DFT results

- Ac<sub>2</sub>GeBr<sub>2</sub> (P-3m1, trigonal): r2SCAN+rVV10 effective mass of conduction electrons within the a–b plane 0.31 m_e, electron effective mass along [001] 0.74 m_e
- C<sub>8</sub>H<sub>12</sub>Br<sub>4</sub>Se (P-1, triclinic): r2SCAN+rVV10 conduction-band effective mass at 13° from the normal to the (001) plane 0.96 m_e, electron effective mass m<sub>e</sub>* (11° off the b-axis) 5.5 m_e, electron effective mass at 3° from the normal to the bc plane 14 m_e
- Pb<sub>2</sub>Mo(PO<sub>4</sub>)(P<sub>2</sub>O<sub>7</sub>) (P2<sub>1</sub>/c, monoclinic): r2SCAN+U electron effective mass along a 1.4 m_e, conduction-band effective mass along b 2.5 m_e, out-of-plane (⊥ ab) electron effective mass m* 17 m_e
- (NO2)SbF6 (Cmmm): r2SCAN+rVV10 conduction-band effective mass along b 5.1 m_e, electron effective mass along a 8.2 m_e
- Na<sub>3</sub>IBr<sub>2</sub> (Immm, orthorhombic): r2SCAN+rVV10 conduction-band effective mass along b 0.31 m_e, electron effective mass along [001] 0.31 m_e, electron effective mass along a 0.32 m_e
- double perovskite Ca<sub>2</sub>ScTaO<sub>6</sub>: r2SCAN conduction-band effective mass at 5° from the normal to the (001) plane 0.91 m_e, conduction-band effective mass along b 0.99 m_e, electron effective mass along a direction 5° from [100] 1.2 m_e
- Ba2OSe (I-42d): r2SCAN+rVV10 effective mass of conduction electrons within the a–b plane 0.37 m_e, electron effective mass along [001] 0.26 m_e
- KCu2TaS4 (Ama2): r2SCAN electron effective mass along a 1.0 m_e, electron effective mass along [001] 2.1 m_e, conduction-band effective mass along b 36 m_e
- Ba<sub>3</sub>Ag<sub>2</sub>S<sub>4</sub> (C2/m, monoclinic): r2SCAN+rVV10 electron effective mass along [001] 0.36 m_e, conduction-band effective mass along b 0.38 m_e, electron effective mass m* parallel to the reciprocal axis a* 0.45 m_e
- Cu<sub>2</sub>SnCl<sub>6</sub> (R3, rhombohedral): r2SCAN+rVV10 effective mass of conduction electrons within the a–b plane 0.46 m_e, electron effective mass along [001] 1.1 m_e
- Na<sub>3</sub>NiH<sub>5</sub> (Cmcm, orthorhombic): r2SCAN conduction-band effective mass along b 0.50 m_e, electron effective mass along [001] 0.50 m_e, electron effective mass along a 0.89 m_e
- Cs<sub>2</sub>Sc<sub>2</sub>TiS<sub>6</sub> (C2/m, monoclinic): r2SCAN+rVV10 conduction-band effective mass along b 0.88 m_e, electron effective mass at 4° from the normal to the bc plane 1.4 m_e, electron effective mass at 4° from the c axis 3.8 m_e
- KHC<sub>2</sub>O<sub>4</sub> (P2<sub>1</sub>/c, monoclinic): r2SCAN+rVV10 electron effective mass at 6° from [101] 1.3 m_e, electron effective mass at 22° from [10−1] 2.1 m_e, conduction-band effective mass along b 7.2 m_e
- K<sub>3</sub>Sm<sub>2</sub>SbTe<sub>6</sub> (C2/m, monoclinic): r2SCAN+rVV10 conduction-band effective mass at 4° from the normal to the (001) plane 0.89 m_e, electron effective mass along a direction 4° from [100] 1.5 m_e, conduction-band effective mass along b 2.6 m_e
- Fr2MgTe2 (Ibam): r2SCAN+rVV10 electron effective mass along [001] 0.22 m_e, electron effective mass along a 0.22 m_e, conduction-band effective mass along b 0.24 m_e
- Sr<sub>3</sub>P<sub>4</sub> (Fdd2, orthorhombic): r2SCAN+rVV10 electron effective mass along a 0.48 m_e, conduction-band effective mass along b 1.0 m_e, electron effective mass along [001] 1.6 m_e